[DD-RSH-CAM] Li2PdO2 (space group Immm), interstitial H: ε(0/+) − Ev = 2.58 eV, Ec − ε(0/+) = 2.27 eV, ε(−/0) − Ev = 3.24 eV, Ec − ε(−/0) = 1.61 eV
[r2SCAN+rVV10] (001) BaGeS3 surface (space group #14), outermost layer BaS, subsurface S, from the bulk band edges: surface electron affinity (EA) = 2.44 eV
[r2SCAN+rVV10] R-3c ScBO3(10-11) on P63mc AlN(11-20): work of separation per unit area = 1.74 J m⁻², shortest distance across the interface = 1.58 Å, interface dipole potential = -0.975 eV
[r2SCAN shifted to the HSE06 gap] B3H16Li3N2 (space group #4): long-wavelength refractive index = 1.55, high-frequency dielectric constant ε∞ = 2.39, refractive index n (λ = 589 nm) = 1.56, optical anisotropy Δn in the long-wavelength limit = 0.018, birefringence at 589 nm = 0.019, Abbe number = 54
[r2SCAN] Pd3ScZn2 (space group #123), at the lattice parameters of Mg2ScPd3: ρλ product along [001] = 9.962 10⁻¹⁶ Ω m²
[r2SCAN] (100) C4Ta2TiW surface (space group #119), thickness t = 4.4 Å: average distance from each atom to its closest neighbor = 2.112 Å, extent of the slab's atomic coordinates along the surface normal = 2.357 Å, shortest nearest-neighbor distance = 2.061 Å
[PET-OMAD-S+D3(BJ) (machine-learned potential)] Al5PAs4 (space group I-4m2): ΔHf = -0.39 eV/atom
[r2SCAN+rVV10 shifted to the HSE06 gap] K8Sb2Se (space group #71): na(589 nm) = 2.65, nb(589 nm) = 2.79, refractive index nc at 589 nm = 2.89